Simulation summary

compound	space group	method	result
SnSiO₄	Cmmm	PBE	volume of the conventional unit cell 122.6 Å³; number of atoms in the cell 12
Al₂B₂N₃Sb	Cm	LDA	volume of the conventional unit cell 211.9 Å³; number of formula units Z 2; volume per atom 13.24 Å³
Pb₃HgSnS₅	I4mm	PET-OMAD-S (machine-learned potential)	unit-cell volume (Z = 2) 487.3 Å³
KGeI3	Pm-3m	r²SCAN+D3(BJ)	cell volume (Z = 1) 201.8 Å³
rock-salt ThN	Fm-3m	revPBE	volume of the conventional unit cell (Z = 4) 139.8 Å³; volume per atom 17.48 Å³
Au₃BiS₄	C2/m	PBEsol	cell volume V 327.4 Å³; number of formula units Z 2; volume per atom 20.46 Å³
CuInW₂O₈	C2/c	PBEsol	volume of the conventional unit cell (Z = 4) 550.2 Å³; volume per atom 11.46 Å³
PdAuAl2	Fm-3m	r2SCAN	unit cell volume (Z = 4) 240.2 Å³
AgIrPt₄Al₈	P2/m	HSE03	unit cell volume (14 atoms) 217.0 Å³; volume per atom 15.50 Å³
TlLaGeS₄	P2₁	r2SCAN	unit cell volume 377.7 Å³; number of formula units Z 2; volume per atom 26.98 Å³
Hf₄TiN₅	I4/mmm	r2SCAN	cell volume 223.5 Å³; number of formula units Z 2
1:2 ordered perovskite Ba₃MgTa₂O₉	-	BLYP	conventional cell volume (15 atoms) 217.1 Å³